First-principles data

AlSb0.8125As0.1875/Ga0.8125Al0.1875Sb heterostructure, (001) orientation, at the in-plane lattice constant of InAs
functional: HSE06+SOC
conduction band offset of Ga0.8125Al0.1875Sb with respect to AlSb0.8125As0.1875: -0.173 eV
valence band offset of AlSb0.8125As0.1875 with respect to Ga0.8125Al0.1875Sb: -0.488 eV
computed band gap Eg of AlSb0.8125As0.1875: 1.472 eV
computed band gap Eg of Ga0.8125Al0.1875Sb: 0.810 eV

β-Ga0.75Al1.25O3/β-AlGaO3 heterostructure, (010) orientation, at the in-plane lattice constant of β-Ga2O3
functional: a dielectric-dependent hybrid+SOC
conduction band offset of β-AlGaO3 with respect to β-Ga0.75Al1.25O3: -0.187 eV
computed band gap Eg of β-Ga0.75Al1.25O3: 6.37 eV
computed band gap Eg of β-AlGaO3: 6.12 eV

In0.25Ga0.75As0.75Sb0.25/Al0.75Ga0.25As0.375Sb0.625 heterostructure, (001) orientation, at the in-plane lattice constant of InP
functional: HSE06+SOC
conduction band offset of Al0.75Ga0.25As0.375Sb0.625 with respect to In0.25Ga0.75As0.75Sb0.25: 0.784 eV
valence band offset of In0.25Ga0.75As0.75Sb0.25 with respect to Al0.75Ga0.25As0.375Sb0.625: 0.0912 eV
computed band gap Eg of In0.25Ga0.75As0.75Sb0.25: 0.534 eV
computed band gap Eg of Al0.75Ga0.25As0.375Sb0.625: 1.41 eV

Ga0.25Al0.75P/Ga0.125Al0.875P heterostructure, (001) orientation, at the in-plane lattice constant of GaP
functional: HSE06+SOC
conduction band offset of Ga0.125Al0.875P with respect to Ga0.25Al0.75P: -0.076 eV
valence band offset of Ga0.25Al0.75P with respect to Ga0.125Al0.875P: 0.072 eV
computed band gap Eg of Ga0.25Al0.75P: 2.206 eV
computed band gap Eg of Ga0.125Al0.875P: 2.203 eV

Zn0.1875Cd0.375Mg0.4375S/Zn0.125Cd0.125Mg0.75S heterostructure, (001) orientation, at the in-plane lattice constant of ZnSe
functional: HSE06+SOC
conduction band offset of Zn0.125Cd0.125Mg0.75S with respect to Zn0.1875Cd0.375Mg0.4375S: 0.425 eV
valence band offset of Zn0.1875Cd0.375Mg0.4375S with respect to Zn0.125Cd0.125Mg0.75S: 0.272 eV
computed band gap Eg of Zn0.1875Cd0.375Mg0.4375S: 3.180 eV
computed band gap Eg of Zn0.125Cd0.125Mg0.75S: 3.876 eV

MgSe0.125S0.875/Zn0.3125Cd0.6875S0.9375Se0.0625 heterostructure, (001) orientation, at the in-plane lattice constant of GaAs
functional: HSE06+SOC
conduction band offset of Zn0.3125Cd0.6875S0.9375Se0.0625 with respect to MgSe0.125S0.875: -1.15 eV
valence band offset of MgSe0.125S0.875 with respect to Zn0.3125Cd0.6875S0.9375Se0.0625: -0.824 eV
computed band gap Eg of MgSe0.125S0.875: 4.23 eV
computed band gap Eg of Zn0.3125Cd0.6875S0.9375Se0.0625: 2.26 eV

GaAs0.125P0.875/GaP on GaP(110)
functional: HSE06+SOC
conduction band offset of GaP with respect to GaAs0.125P0.875: 0.013 eV
valence band offset of GaAs0.125P0.875 with respect to GaP: 0.119 eV
computed band gap Eg of GaAs0.125P0.875: 2.086 eV
computed band gap Eg of GaP: 2.218 eV

Si/Ge0.75Si0.25 heterostructure, (001) orientation, at the in-plane lattice constant of Si
functional: HSE06+SOC
conduction band offset of Ge0.75Si0.25 with respect to Si: 0.272 eV
valence band offset of Si with respect to Ge0.75Si0.25: -0.787 eV
computed band gap Eg of Si: 1.123 eV
computed band gap Eg of Ge0.75Si0.25: 0.608 eV

InP/In0.75Al0.25As0.625P0.375 heterostructure, (001) orientation, at the in-plane lattice constant of InP
functional: HSE06+SOC
conduction band offset of In0.75Al0.25As0.625P0.375 with respect to InP: 0.042 eV
valence band offset of InP with respect to In0.75Al0.25As0.625P0.375: -0.192 eV
computed band gap Eg of InP: 1.384 eV
computed band gap Eg of In0.75Al0.25As0.625P0.375: 1.234 eV

Al0.0625Ga0.9375As0.1875Sb0.8125/GaSb0.5As0.5 heterostructure, (110) orientation, at the in-plane lattice constant of In0.5Al0.5As
functional: HSE06+SOC
conduction band offset of GaSb0.5As0.5 with respect to Al0.0625Ga0.9375As0.1875Sb0.8125: -0.244 eV
valence band offset of Al0.0625Ga0.9375As0.1875Sb0.8125 with respect to GaSb0.5As0.5: 0.316 eV
computed band gap Eg of Al0.0625Ga0.9375As0.1875Sb0.8125: 0.673 eV
computed band gap Eg of GaSb0.5As0.5: 0.744 eV

Hg0.625Cd0.375Te/CdTe on CdTe(001)
functional: HSE06+SOC
conduction band offset of CdTe with respect to Hg0.625Cd0.375Te: 0.749 eV
valence band offset of Hg0.625Cd0.375Te with respect to CdTe: 0.308 eV
computed band gap Eg of Hg0.625Cd0.375Te: 0.210 eV
computed band gap Eg of CdTe: 1.266 eV

Ga0.8125In0.1875N/Ga0.1875Al0.8125N heterostructure, (0001) orientation, at the in-plane lattice constant of GaN
functional: HSE06+SOC
conduction band offset of Ga0.1875Al0.8125N with respect to Ga0.8125In0.1875N: 1.560 eV
computed band gap Eg of Ga0.8125In0.1875N: 2.385 eV
computed band gap Eg of Ga0.1875Al0.8125N: 4.669 eV